Simulation summary

Task: estimate the harmonic phonons (r2SCAN+U, with PBEsol+U's Born charges) result for La2MnO4 (P42/ncm) (element: O).
Answer: one-dimensional root-mean-square displacement of oxygen at 0 K from r2SCAN+U 0.0667 Å and one-dimensional root-mean-square displacement of oxygen at 298 K from r2SCAN+U 0.115 Å